According to r2SCAN, Mo6RuAs (space group Pm-3, No. 200) has a ΔH_f of -0.01 eV per atom.
According to PET-OMAD-S+D3(BJ) (machine-learned potential), defect chalcopyrite HgAl2Se4 has a ΔH_f of -0.61 eV per atom.
At the r2SCAN level, Li6Cd3As4 (space group R3m, No. 160) shows a ΔH_f of -0.65 eV per atom.
According to r2SCAN, Li4Ca3(CO3)5 (space group C2, No. 5) has a ΔH_f of -2.23 eV per atom.
At the r2SCAN level, Cs2ZrF6 (space group P63mc) shows a ΔH_f of -3.68 eV per atom.
At the r2SCAN level, Y2Cu2HgTe5 (space group R3m, No. 160) shows a ΔH_f of -0.87 eV per atom.
According to HSE06+D3, UO2(SeO4) (space group P2_1/c, No. 14) has a ΔH_f of -1.91 eV per atom. In experiments on UO2(SeO4) (phase not stated), the formation enthalpy is -1539.3 kJ/mol (298.15 K).
According to HSEsol, MoSI (space group F-43m, No. 216) has a ΔH_f of -0.77 eV per atom.
At the r²SCAN+rVV10 level, K5AgAs2 (space group P6_3/mmc, No. 194) shows a ΔH_f of -0.47 eV per atom.
According to r2SCAN, NaNi4Sb2 (space group R-3m, No. 166) has a ΔH_f of -0.21 eV per atom.
At the PBE level, FeTiTa2O8 (space group P2, No. 3) shows a ΔH_f of -2.55 eV per atom.
At the PBE level, Ru2GeSi (space group P2_1, No. 4) shows a ΔH_f of -0.43 eV per atom.